Calculated properties

DFT-r2SCAN predicts that MnNiAu [Cmcm] has an E above hull of 68 meV atom⁻¹, a cohesive energy of the solid of 3.97 eV atom⁻¹, a D(EF) of 0.38 per eV per atom, a bare Sommerfeld coefficient of 2.67 mJ/(mol K²), a theoretical density of 12.16 g/cm^3 and a ΔHf (incl. SOC) of -0.222 eV atom⁻¹.
DFT-r2SCAN predicts that Ca2Ag3Ga4Sn [P-4m2] has an E above hull of 67 meV atom⁻¹, a cohesive energy of the solid of 3.06 eV atom⁻¹, a D(EF) of 0.36 per eV per atom, a bare Sommerfeld coefficient of 8.5 mJ/(mol K²), a theoretical density of 6.29 g/cm^3 and a ΔHf (incl. SOC) of -0.318 eV atom⁻¹.